DFT results

KTlRuO<sub>4</sub> in P-1 by r²SCAN+rVV10 -> mean Bader charge (K) 0.86 e, mean Bader charge (Tl) 0.81 e, mean Bader charge (Ru) 2.11 e, mean Bader charge (O) -0.94 e
Ca2NiIrSn2 in Ibam by r²SCAN -> states at the Fermi level per eV per atom of its element (Ca 3d) 0.44, states at the Fermi level per eV per atom of its element (Ni 3d) 0.79, states at the Fermi level per eV per atom of its element (Ir 5d) 0.58, states at the Fermi level per eV per atom of its element (Sn 5s) 0.021, states at the Fermi level per eV per atom of its element (Sn 5p) 0.53